First-principles data

Ca$_{4}$AsPO (I4mm, no. 107)
functional: r2SCAN
hole effective mass m$_{h}$* in the (001) plane: 0.91 m₀
effective mass of holes in the c direction: 0.74 m₀